* Cu₃Al₂Ni (Pmmm): PBEsol+DMFT electronic heat capacity coefficient γ 4.230 mJ/(mol K²)